According to DFT-r2SCAN, Sr2Rh2Ga3 [C2/m] has a stiffness coefficient c11 of 97.0 GPa, a stiffness coefficient c12 of 46.7 GPa, a stiffness coefficient c13 of 41.7 GPa, a stiffness coefficient c22 of 135 GPa, a stiffness coefficient c23 of 76.1 GPa and a stiffness coefficient c33 of 122 GPa.
According to DFT-r2SCAN, tetragonal RhSn2 [I4/mcm, No. 140] has a stiffness coefficient c11 of 224 GPa, a stiffness coefficient c12 of 77.0 GPa, a stiffness coefficient c13 of 75.0 GPa, a stiffness coefficient c33 of 204 GPa, a stiffness coefficient c44 of 39.5 GPa and a stiffness coefficient c66 of 63.1 GPa.
According to r²SCAN+rVV10, triclinic C13H7Cl3O3 [P-1, No. 2] has a stiffness coefficient c44 of 10.7 GPa, a stiffness coefficient c55 of 7.9 GPa, a stiffness coefficient c66 of 7.8 GPa, a stiffness coefficient c14 of -0.1 GPa, a stiffness coefficient c15 of 1.2 GPa and a stiffness coefficient c16 of -3.3 GPa.
According to DFT-r2SCAN, orthorhombic AuGeSi2Sr2 [Fmmm, No. 69] has a stiffness coefficient c44 of 36.6 GPa, a stiffness coefficient c55 of 62.3 GPa and a stiffness coefficient c66 of 35.0 GPa.
At the DFT-r2SCAN level, triclinic ordered In0.25Ga1.75O3 [P-1, No. 2] shows a stiffness coefficient c45 of -18.1 GPa, a stiffness coefficient c46 of 0.2 GPa and a stiffness coefficient c56 of 8.5 GPa.
According to DFT-r2SCAN, monoclinic AlCa2GeP [P21/m, No. 11] has a stiffness coefficient c44 of 32.2 GPa, a stiffness coefficient c55 of 35.3 GPa, a stiffness coefficient c66 of 33.0 GPa, a stiffness coefficient c15 of 5.8 GPa, a stiffness coefficient c25 of -0.3 GPa and a stiffness coefficient c35 of -8.5 GPa.
At the DFT-r2SCAN level, MgTiNi2 [P4/mmm] shows a stiffness coefficient c11 of 173 GPa, a stiffness coefficient c12 of 113 GPa, a stiffness coefficient c13 of 79.0 GPa, a stiffness coefficient c33 of 150 GPa, a stiffness coefficient c44 of 62.5 GPa and a stiffness coefficient c66 of 72.4 GPa.
According to DFT-r2SCAN, ScRh2PtB [P4/mmm] has a stiffness coefficient c11 of 373 GPa, a stiffness coefficient c12 of 136 GPa, a stiffness coefficient c13 of 120 GPa, a stiffness coefficient c33 of 426 GPa, a stiffness coefficient c44 of 61.1 GPa and a stiffness coefficient c66 of 92.0 GPa.
At the r²SCAN+rVV10 level, monoclinic Bi4Ca2Sc3 [P21/c, No. 14] shows a stiffness coefficient c11 of 91.6 GPa, a stiffness coefficient c12 of 35.7 GPa, a stiffness coefficient c13 of 35.6 GPa, a stiffness coefficient c22 of 96.9 GPa, a stiffness coefficient c23 of 30.2 GPa and a stiffness coefficient c33 of 106 GPa.
According to DFT-r2SCAN, monoclinic HfMnSi2Zr [C2/m, No. 12] has a stiffness coefficient c46 of -0.3 GPa.
According to DFT-r2SCAN, tetragonal SiTi2 [I4/mcm, No. 140] has a stiffness coefficient c11 of 258 GPa, a stiffness coefficient c12 of 104 GPa, a stiffness coefficient c13 of 76.2 GPa, a stiffness coefficient c33 of 314 GPa, a stiffness coefficient c44 of 131 GPa and a stiffness coefficient c66 of 101 GPa.
According to r²SCAN+U, BaCoO2 [P3121] has a stiffness coefficient c11 of 132 GPa, a stiffness coefficient c12 of 75.4 GPa, a stiffness coefficient c13 of 69.7 GPa, a stiffness coefficient c33 of 125 GPa, a stiffness coefficient c44 of 36.6 GPa and a stiffness coefficient c14 of -1.2 GPa.
According to DFT-r2SCAN, monoclinic CKN7 [P21/c, No. 14] has a stiffness coefficient c11 of 28.3 GPa, a stiffness coefficient c12 of 9.7 GPa, a stiffness coefficient c13 of 12.2 GPa, a stiffness coefficient c22 of 33.8 GPa, a stiffness coefficient c23 of 14.9 GPa and a stiffness coefficient c33 of 16.3 GPa.
At the DFT-r2SCAN level, orthorhombic Ge2Hf2Ni4Si2Zr [Immm, No. 71] shows a stiffness coefficient c44 of 110 GPa, a stiffness coefficient c55 of 103 GPa and a stiffness coefficient c66 of 135 GPa.
According to DFT-r2SCAN, tetragonal S4SiZn2 [I-42m, No. 121] has a stiffness coefficient c11 of 76.5 GPa, a stiffness coefficient c12 of 27.3 GPa, a stiffness coefficient c13 of 44.5 GPa, a stiffness coefficient c33 of 76.1 GPa, a stiffness coefficient c44 of 44.8 GPa and a stiffness coefficient c66 of 32.7 GPa.
According to DFT-r2SCAN, monoclinic Cu2LuO4 [C2/c, No. 15] has a stiffness coefficient c11 of 260 GPa, a stiffness coefficient c12 of 119 GPa, a stiffness coefficient c13 of 134 GPa, a stiffness coefficient c22 of 411 GPa, a stiffness coefficient c23 of 126 GPa and a stiffness coefficient c33 of 250 GPa.
At the DFT-r2SCAN level, dolomite-type Mg0.5Cd0.5CO3 [R-3, No. 148] shows a stiffness coefficient c15 of -5.3 GPa.
At the DFT-r2SCAN level, rhombohedral Ag2I6O18Ti [R-3, No. 148] shows a stiffness coefficient c15 of 10.8 GPa.
According to DFT-r2SCAN, monoclinic BaIn3Mg9 [C2/m, No. 12] has a stiffness coefficient c44 of 35.7 GPa, a stiffness coefficient c55 of 23.2 GPa, a stiffness coefficient c66 of 21.4 GPa, a stiffness coefficient c15 of -0.5 GPa, a stiffness coefficient c25 of -2.1 GPa and a stiffness coefficient c35 of 1.7 GPa.
At the DFT-r2SCAN level, CrPdP [P-62m] shows a stiffness coefficient c11 of 224 GPa, a stiffness coefficient c12 of 132 GPa, a stiffness coefficient c13 of 114 GPa, a stiffness coefficient c33 of 198 GPa and a stiffness coefficient c44 of 72.3 GPa.
At the r²SCAN+rVV10 level, Y3Sb2As [I4/mmm] shows a stiffness coefficient c11 of 125 GPa, a stiffness coefficient c12 of 61.7 GPa, a stiffness coefficient c13 of 21.1 GPa, a stiffness coefficient c33 of 170 GPa, a stiffness coefficient c44 of 32.2 GPa and a stiffness coefficient c66 of 74.6 GPa.
At the r²SCAN+rVV10 level, AgCN4H4 [P-1] shows a stiffness coefficient c45 of -0.1 GPa, a stiffness coefficient c46 of -0.2 GPa and a stiffness coefficient c56 of -3.4 GPa.
At the DFT-r2SCAN level, monoclinic Ag2Cr2NiSe6 [C2/m, No. 12] shows a stiffness coefficient c11 of 117 GPa, a stiffness coefficient c12 of 45.7 GPa, a stiffness coefficient c13 of 46.6 GPa, a stiffness coefficient c22 of 108 GPa, a stiffness coefficient c23 of 40.6 GPa and a stiffness coefficient c33 of 81.6 GPa.
At the r²SCAN+rVV10 level, AgIn2AsSe2 [I-4m2] shows a stiffness coefficient c11 of 86.0 GPa, a stiffness coefficient c12 of 31.3 GPa, a stiffness coefficient c13 of 47.8 GPa, a stiffness coefficient c33 of 70.8 GPa, a stiffness coefficient c44 of 18.8 GPa and a stiffness coefficient c66 of 10.0 GPa.